First-principles data

Li2PtH2 (Immm, #71) by HSE06+SOC → undoped a-axis Seebeck coefficient at 300 K 15 μV/K, undoped a-axis Seebeck coefficient at 600 K 30 μV/K, undoped a-axis Seebeck coefficient at 900 K 41 μV/K, Seebeck coefficient Sb of the undoped material at 300 K -5 μV/K, Seebeck coefficient Sb of the undoped material at 600 K -9 μV/K, Seebeck coefficient Sb of the undoped material at 900 K -14 μV/K